Calculated properties

At the r2SCAN + spin-orbit coupling level, HfFeRhGa in F-43m shows an orbital moments (spins along [1 −1 1], Hf) of -0.005 μB and an orbital moments (spins along [110], Hf) of -0.002 μB. According to r2SCAN + spin-orbit coupling, cubic ZnRh2V in Fm-3m, #225 has an orbital moments (spins along a, Rh) of -0.006 μB.